Computed values

HfTiZrPd (space group P4mm) | r²SCAN (remark: doubtful) | Drude plasma energy ħω_p along the c axis: 3.363 eV | ρ_0 × λ (∥ c): 14.82 10⁻¹⁶ Ω m²
LaMg2Si2 (space group P4/mmm) | PBEsol (remark: doubtful) | Drude plasma energy ħω_p along the c axis: 2.879 eV | ρ_0 × λ (∥ c): 36.58 10⁻¹⁶ Ω m²